Computed values

compound; symmetry; system; experiment; theory; remark; result
cubic CaCu3Co4O12; Im-3, no. 204; neutral Co vacancy, Co-rich conditions; -; r2SCAN+U; -; "unrelaxed formation energy 6.33 eV; change of net moment 0.2 μB"
cubic TiMo4In; F-43m, no. 216; in the unit cell of TiFe4In; -; DFT-PBEsol; -; bulk modulus 529 GPa
rhombohedral PtN2O2; R-3m, no. 166; under 3 GPa pressure; -; r2SCAN+D3(BJ); -; calculated band gap 2.06 eV
monoclinic AuSbAs2; C2/m, no. 12; -; -; DFT-r2SCAN; -; "nearest neighbours (As–As) 2.47 Å; nearest neighbours (Au–As) 2.64 Å; nearest neighbours (Au–Sb) 2.89 Å"
monoclinic ZnSiAsP; Cc, no. 9; -; -; r2SCAN with spin–orbit coupling; -; undoped carriers of each sign (900 K) 1.1e+16 per cm³
orthorhombic MoIr; Cmmm, no. 65; -; MoIr (Pmma): band gap 0 eV (a metal, no gap); DFT-PBEsol; -; calculated band gap 0.00 eV
rhombohedral LiMoO2; R-3m, no. 166; -; -; r2SCAN+U; -; "field gradient Vzz (Li) 0.083 ×10²¹ V/m²; field gradient's asymmetry (Li) 0.05; quadrupole coupling size (Li) 0.080 MHz; highest NQR line (Li) 0.040 MHz; field gradient Vzz (Mo) 0.99 ×10²¹ V/m²; field gradient's asymmetry (Mo) 0.49"
monoclinic PdInTe4; C2/m, no. 12; -; -; r2SCAN+rVV10; -; "interband ε2 (0.5 eV) 58; interband ε2 (0.75 eV) 56; interband ε2 (1 eV) 51; interband ε2 (1.25 eV) 40; interband ε2 (1.5 eV) 34; interband ε2 (2 eV) 18"
monoclinic Li2CdAl4Te8; C2, no. 5; -; -; r2SCAN+rVV10; -; bulk modulus 31 GPa
orthorhombic Sc2Ga5Al; Pbam, no. 55; -; -; DFT-r2SCAN; -; "elastic constant (C44) 47.5 GPa; elastic constant (C55) 46.6 GPa; elastic constant (C66) 57.9 GPa"
orthorhombic thorium monosilicide (001); Pnma, no. 62; top layer ThSi, then ThSi; -; DFT-r2SCAN; -; "outer atoms move out from slab middle (Si) -0.19 Å; outer atoms move out from slab middle (Th) -0.12 Å"
Cu0.083Ni0.917Nb2O6; Pbcn, no. 60; substitutionally disordered alloy; -; r2SCAN+U; -; "mean nearest neighbour distances (Ni–O) 2.07 Å; mean nearest neighbour distances (Cu–O) 2.07 Å"
Cs2GeCl5Br; I4mm; +1.6% uniaxial strain along [110], other dimensions held; -; DFT-PBEsol; -; "energy relative to the unstrained cell 0.418 meV/atom; uniaxial stress, positive in tension 0.271 GPa"
In2AsP; P-4m2; Sn on In's site; -; DFT-HSE06; -; "transition level above valence band (+1/0) 0.88 eV; transition level below conduction band (+1/0) 0.00 eV"
tetragonal Rb2NbBr2Cl4; I4/mmm, no. 139; -; -; r2SCAN+rVV10; -; magnetisation 0.044 T
orthorhombic Ba3Zn7O10; Cmc21, no. 36; -; -; DFT-r2SCAN; -; volume 13.7 Å³ per atom
cubic K4CaU3S12; Im-3m, no. 229; -; -; r2SCAN+rVV10; -; band centre from the valence band top (filled shells, S 3p) -2.12 eV
cubic MoCd6; Fm-3m, no. 225; -; -; vdW-DF-cx; doubtful; "density of states within about 0.2 eV of the Fermi level 0.694 states/eV per atom; spin polarisation near the Fermi level -16.98 %; largest spin moment on one atom 0.141 μB"
ZnCo2Te4; Fd-3m; -; -; DFT-r2SCAN; -; "elastic constant (C11) 113 GPa; elastic constant (C12) 51.2 GPa; elastic constant (C44) 40.0 GPa"
tetragonal Y5Mg4Pd (100); P4/mmm, no. 123; top layer Mg4Pd, then 5 Y; -; DFT-r2SCAN; -; work function 3.59 eV
zinc-blende GeSi; F-43m; -; -; r2SCAN, at 300 K with vibrations; -; volume at 300 K with vibrations by r2SCAN 21.45 Å³ per atom
rhombohedral copper chromium diselenide; R3m, no. 160; 300 K; -; DFT-r2SCAN; -; "lattice thermal conductivity (a) 3.1 W/(m K); lattice thermal conductivity (b) 3.1 W/(m K); lattice thermal conductivity (c) 2.4 W/(m K)"
Y7Ga16Bi; P6/mmm; -; -; DFT-r2SCAN; -; volume 21.1 Å³ per atom
L12 UIr3 (111); -; 6.9 Å thick layer; -; DFT-HSE06; doubtful: it includes the strain energy of another functional's geometry; surface energy 2.43 J/m²
tetragonal Y3TaRu4; P4/mmm, no. 123; -; -; DFT-r2SCAN; -; "nearest neighbours (Ta–Ru) 2.75 Å; nearest neighbours (Y–Ru) 2.87 Å"
YRh2–N-terminated diamond(110) interface; -; -; -; DFT-r2SCAN; -; interface energy 5.90 J/m²
monoclinic Sr3Np2PuN6; C2/m, no. 12; -; -; DFT-HSE06; -; calculated band gap 0.72 eV
CaAgZn11; C2/m; -; -; DFT-r2SCAN; -; "electrons per atom (filled shells, Ag 4d) 9.8; band centre from the Fermi level (filled shells, Ag 4d) -5.67 eV; electrons per atom (filled shells, Zn 3d) 10; band centre from the Fermi level (filled shells, Zn 3d) -7.68 eV"
NaLuMo2O8; I-4; -; -; DFT-r2SCAN; -; "hole mass (in the ab plane) 2.4 m_e; hole mass (along c) 12 m_e"
tetragonal Al2CrS4; I-4, no. 82; 600 K; -; DFT-r2SCAN; -; "lattice thermal conductivity 3.1 W/(m K); isotopically pure lattice thermal conductivity 3.1 W/(m K); lattice thermal conductivity in 100 nm grains 2.2 W/(m K); lattice thermal diffusivity 1.7 mm²/s; isochoric heat capacity 1.82 MJ/(m³ K); heat capacity weighted anharmonic linewidth percent of frequency 2.9"
monoclinic Sr2Ca(BO3)2; C2/m, no. 12; -; -; DFT-r2SCAN; -; "quadrupole coupling size (Ca) 2.71 MHz; highest NQR line (Ca) 0.576 MHz; field gradient Vzz (B) 2.69 ×10²¹ V/m²; field gradient's asymmetry (B) 0.09; quadrupole coupling size (B) 2.64 MHz; highest NQR line (B) 1.32 MHz"
rhombohedral Zr3AuZn8; R3m, no. 160; -; -; DFT-r2SCAN; -; magnetic moment 0.14 μB per atom